Calculated properties

compound & symmetry & functional & remark & net moment per formula unit [μB] \\
\hline
Fe2Au6Cu & C2/m, No. 12 & WC & another spin order may be lower & 6.46 \\
Ir2B3 & P63/mmc & r2SCAN & - & 0.00 \\
K2V2Br5Cl & Amm2, No. 38 & LDA & not the ground state & 6.0 \\
LaTi2Al20 & Fd-3m, No. 227 & r2SCAN+rVV10 & - & 0.00 \\
Sc2InS & P63/mmc, No. 194 & r2SCAN+rVV10 & - & 0.00 \\
Th2Si3 & P6/mmm, No. 191 & r2SCAN & - & 0.00 \\
FeNiGa2 & P4/mmm, No. 123 & r2SCAN & - & 2.31 \\
mimetite (Pb5(AsO4)3Cl) & - & r2SCAN+rVV10 & - & 0.00 \\
La4Al3O10 & I4/mmm, No. 139 & r2SCAN+rVV10 & - & 0.00 \\
NiFe & C2/m, No. 12 & PBE & - & 3.25 \\
KTi2SbO6 & Pma2, No. 28 & r2SCAN & - & 0.00 \\
MgCr4Te8 & R-3m, No. 166 & LDA & another spin order may be lower & 10.91 \\
Nb2VS6 & P-31m & TM & another spin order may be lower & 1.74 \\
Y3GaS & P21/m, No. 11 & r2SCAN+rVV10 & - & 0.00 \\
NiHg & Pm-3m, No. 221 & r2SCAN & - & 0.00 \\
TaWC2 & R-3m & r2SCAN & - & 0.00 \\
Zr4Ni2P5 & P-3m1, No. 164 & PBE & - & 0.01 \\
NiAs-type CrTe & P63/mmc & LDA & - & 3.43 \\
Zn3Al2Te6 & R3, No. 146 & r2SCAN+rVV10 & - & 0.00 \\
VCu8 & I4/mmm & HSE03 & not the ground state & 3.01 \\
LiZnPS4 & I-4, No. 82 & r2SCAN+rVV10 & - & 0.00 \\
GaSbO4 & I41md, No. 109 & r2SCAN+rVV10 & - & 0.00 \\
CuAl2O4 spinel & - & r2SCAN+D3 & in its own antiferromagnetic order & 0.00 \\
MgGe2Bi2 & P1, No. 1 & r2SCAN+rVV10 & - & 0.00 \\